Computed values

crystal  symmetry  theory  remark  result
VCr2Sn  #225  SevenNet-0 (machine-learned potential)  -  unit cell volume (Z = 4) 225.6 Å³
InAg3O2  #166  PBE  -  unit cell volume (hexagonal axes, 18 atoms) 361.0 Å³
B4P2AsSb  #156  PBEsol  -  unit cell volume 108.5 Å³; number of formula units Z 1
ZrSiC2  #160  PBEsol  -  unit cell volume (hexagonal axes) 157.6 Å³; number of atoms in the cell 12
Gd(NO3)(OH)2  #4  r²SCAN+D3  -  unit cell volume (18 atoms) 177.5 Å³
Ba7Nb4MoO20  P3m1  HSE06  -  unit cell volume 495.7 Å³; number of atoms in the cell 32; volume per atom 15.49 Å³
Ba3SrN2F2  #8  r²SCAN  -  unit cell volume 349.6 Å³; number of formula units Z 2; volume per atom 21.85 Å³
Au6InGe  Pmmm  PBEsol  -  unit cell volume (8 atoms) 144.1 Å³; volume per atom 18.02 Å³
BaPdAg2  #166  r²SCAN  -  unit cell volume (hexagonal axes, Z = 3) 312.4 Å³; volume per atom 26.03 Å³
CdZn2SSe2  #44  Stillinger-Weber (force field)  -  unit cell volume (12 atoms) 280.9 Å³; volume per atom 23.41 Å³
Zn(OH)2  P21  r²SCAN+rVV10  -  unit cell volume (10 atoms) 83.70 Å³; volume per atom 8.370 Å³
NiCrO4  Cmcm  r²SCAN+U+rVV10  -  unit cell volume (24 atoms) 272.2 Å³
CsW2O6  Fd-3m  PET-MAD-S 1.6 (machine-learned potential)  -  unit cell volume (Z = 8) 1099 Å³
EuAlSi  #187  r²SCAN  -  unit cell volume (Z = 1) 68.46 Å³; volume per atom 22.82 Å³
Mg2PbS3  #164  PBEsol  -  unit cell volume 120.4 Å³; number of atoms in the cell 6
TiNbAl2  #65  MACE-MPA-0 (machine-learned potential)  -  unit cell volume 131.8 Å³; number of formula units Z 2; volume per atom 16.47 Å³
Co2ZrSi2  I4/mmm  BEEF-vdW  -  unit cell volume (Z = 2) 135.5 Å³; volume per atom 13.55 Å³
InGa6P4Sb3  #8  SevenNet-l3i5 (machine-learned potential)  -  unit cell volume 701.1 Å³; number of formula units Z 2
Zn2Ge2PAs3  #42  PET-OMat-S (machine-learned potential)  -  unit cell volume 727.8 Å³; number of formula units Z 4
FrGeAt3  #160  r²SCAN+rVV10  -  unit cell volume (hexagonal axes, 15 atoms) 684.3 Å³
MgFe2F6  #65  r²SCAN+U  -  unit cell volume (36 atoms) 425.5 Å³
Pd2Pt13  #2  EAM (force field)  -  unit cell volume (15 atoms) 224.7 Å³; volume per atom 14.98 Å³
Rb2ZrF5  #123  r²SCAN+rVV10  -  unit cell volume (Z = 2) 332.0 Å³
SrPbFeTaO6  #216  OFR2  not the ground state  unit cell volume (Z = 4) 504.9 Å³
RbLiSnBr6  #149  PBEsol  -  unit cell volume 312.8 Å³; number of atoms in the cell 9; volume per atom 34.75 Å³
WSe2  P-6m2  r²SCAN+rVV10  -  unit cell volume 67.65 Å³; number of formula units Z 1
BiScRuO6  #163  r²SCAN  -  unit cell volume (18 atoms) 225.7 Å³
NaBaN  #123  r²SCAN  -  unit cell volume (Z = 1) 76.98 Å³
ZnO  P42/mnm  PBE+D4  -  unit cell volume 101.8 Å³; number of formula units Z 4
Rb2CdThSe4  #10  r²SCAN  -  unit cell volume (8 atoms) 252.8 Å³; volume per atom 31.60 Å³
lanthanum lutetium oxide (LaLuO3)  #156  revPBE  -  unit cell volume (5 atoms) 76.33 Å³
Mo4FeB3  I4/mcm  r²SCAN  -  unit cell volume (32 atoms) 356.2 Å³